Computed values

crystal & symmetry & functional & result \\
\hline
MoHfC$_{2}$ & P6$_{3}$/mmc & r²SCAN & volume of the conventional unit cell (Z = 2) 89.44 Å³ \\
WPt7 & Fm-3m & PET-OMat-S (machine-learned potential) & volume of the conventional unit cell 498.5 Å³; number of atoms in the cell 32 \\
TlKI$_{2}$ & P4/mmm & PET-OMat-S (machine-learned potential) & volume of the conventional unit cell (4 atoms) 160.7 Å³; volume per atom 40.18 Å³ \\
Zn$_{3}$Ba$_{3}$As$_{2}$TeO$_{14}$ & P321 & MACE-MPA-0 (machine-learned potential) & volume of the conventional unit cell (23 atoms) 361.1 Å³ \\
A15 trimolybdenum silicide & - & WC & volume of the conventional unit cell 115.6 Å³; number of formula units Z 2 \\
SrHf5 & P2/m & r²SCAN & volume of the conventional unit cell (6 atoms) 151.2 Å³ \\
Na$_{5}$B$_{2}$F$_{11}$ & P3 & r²SCAN & volume of the conventional unit cell 241.7 Å³; number of formula units Z 1 \\
AlGa$_{3}$InY$_{3}$N$_{8}$ & C222 & SevenNet-l3i5+D3(BJ) (machine-learned potential) & volume of the conventional unit cell (32 atoms) 378.0 Å³ \\